Ta2Mn5AlB2 (space group P4/mbm, No. 127)
functional: r2SCAN
bulk modulus B: 190 GPa

cesium uranyl trinitrate (CsUO2(NO3)3) (space group R-3c, No. 167)
functional: r2SCAN
bulk modulus B: 11 GPa

Gd3ScO (space group Pm-3m)
functional: r2SCAN
bulk modulus B: 64 GPa

YHfZr (space group P3m1, No. 156)
functional: PBEsol
bulk modulus B: 72 GPa

Na2LiSb (space group P6_3/mmc, No. 194)
functional: r2SCAN+rVV10
bulk modulus B: 25 GPa

Zr2Ir2In (space group P4/mbm, No. 127)
functional: r2SCAN
bulk modulus B: 168 GPa

Fe2RuBe2Si3 (space group P4/mmm)
functional: r2SCAN
bulk modulus B: 235 GPa

KRe2O4F7 (space group P2/c)
functional: r2SCAN+rVV10
bulk modulus B: 22 GPa

PrNi5B2 (space group P4/mmm, No. 123)
functional: r2SCAN
bulk modulus B: 131 GPa

MgCdZnSe3 (space group Imm2, No. 44)
functional: PET-OMat-S (machine-learned potential)
bulk modulus B: 48 GPa

zinc-blende CuCl (space group F-43m)
functional: PBE
bulk modulus B: 49 GPa
experimental value: bulk modulus = 39.3 GPa (sphalerite)

Y11In6Si4 (space group I4/mmm, No. 139)
functional: r2SCAN
bulk modulus B: 70 GPa

Li5Sc4TiRh4TlSn5 (space group I-4, No. 82)
functional: r2SCAN
bulk modulus B: 101 GPa

Ba5Bi3F (space group I4/mcm, No. 140)
functional: r2SCAN+rVV10
bulk modulus B: 28 GPa

Mg2ZrPd (space group F-43m, No. 216)
functional: r2SCAN
bulk modulus B: 91 GPa

Sc2Zn2O5 (space group P-3m1, No. 164)
functional: rev-vdW-DF2
bulk modulus B: 76 GPa

Hf4AgZnN2 (space group P-6m2, No. 187)
functional: PBEsol
bulk modulus B: 156 GPa

CoRh6Pt (space group C2/m, No. 12)
functional: r2SCAN
bulk modulus B: 261 GPa

Ta8SbSe (space group Pmma)
functional: r2SCAN
bulk modulus B: 64 GPa

AgAuTe (space group C2/m)
functional: r2SCAN+rVV10
bulk modulus B: 40 GPa

ordered Ga0.5Al0.5N (space group P3m1, No. 156)
functional: r2SCAN
bulk modulus B: 204 GPa

ZrTa2B6 (space group P6/mmm, No. 191)
functional: r2SCAN
bulk modulus B: 289 GPa

ZrTi4N (space group C2/c)
functional: r2SCAN
bulk modulus B: 135 GPa

CoNi5 (space group C2/m, No. 12)
functional: r2SCAN
bulk modulus B: 221 GPa

Mn2FeCoNi2 (space group P4mm, No. 99)
functional: r2SCAN
bulk modulus B: 158 GPa

ordered CaAuIn0.5Al1.5 (space group Cm, No. 8)
functional: r2SCAN
bulk modulus B: 72 GPa

CuGeP (space group Cc, No. 9)
functional: r2SCAN+rVV10
bulk modulus B: 82 GPa

Zr4Pd2N (space group Fd-3m)
functional: r2SCAN
bulk modulus B: 164 GPa

Bi3Te2Se (space group P-3m1, No. 164)
functional: r2SCAN+rVV10
bulk modulus B: 34 GPa

Ni9Al2Te (space group P4/mmm, No. 123)
functional: r2SCAN
bulk modulus B: 189 GPa

Ca6TcO8 (space group Fm-3m, No. 225)
functional: r2SCAN
bulk modulus B: 113 GPa

Ca5Zn4Ge (space group P4/mmm, No. 123)
functional: r2SCAN
bulk modulus B: 39 GPa